{"compound": "Y2CoSnO6 (yttrium cobalt tin oxide)", "space_group": "P2_1/m", "method": "r2SCAN+U+rVV10", "atomic volume [Å3/atom]": 11.9}
{"compound": "BiAs3Se6", "space_group": "P2_1/m", "system": "-1.5% biaxial strain parallel to (001)", "method": "DFT-r2SCAN", "atomic volume [Å3/atom]": 26.8}
{"compound": "SrLaCu4", "space_group": "P6/mmm", "method": "DFT-r2SCAN", "atomic volume [Å3/atom]": 21.5}
{"compound": "intermetallic MnRuAuAl", "space_group": "F-43m", "method": "PET-OMat-S (machine-learned potential)", "atomic volume [Å3/atom]": 14.8}
{"compound": "V2IrTe6 (vanadium iridium telluride)", "space_group": "C2/m", "method": "DFT-r2SCAN", "atomic volume [Å3/atom]": 24.9}
{"compound": "Ba2SnSbO6", "space_group": "P4/mmm", "system": "spin-restricted", "method": "DFT-r2SCAN", "atomic volume [Å3/atom]": 14.7}
{"compound": "Li2Sc2Au2InAl", "space_group": "P-4m2", "method": "DFT-r2SCAN", "atomic volume [Å3/atom]": 17.2}
{"compound": "intermetallic LaAu3Al4", "space_group": "P4/mmm", "method": "DFT-r2SCAN", "atomic volume [Å3/atom]": 19.9}
{"compound": "Sr2Ag2AsBi", "space_group": "P3m1", "method": "DFT-r2SCAN", "remark": "doubtful", "atomic volume [Å3/atom]": 27.7}
{"compound": "intermetallic HfCo2In", "space_group": "Immm", "method": "DFT-PBEsol", "atomic volume [Å3/atom]": 14.6}
{"compound": "KIrSe2 (potassium iridium selenide)", "space_group": "P-3m1", "method": "SevenNet-0 (machine-learned potential)", "atomic volume [Å3/atom]": 24.3}
{"compound": "CaFe0.75Ni0.25Si2O6", "space_group": "C2/c", "system": "random-alloy phase", "method": "r2SCAN+U", "atomic volume [Å3/atom]": 11.2}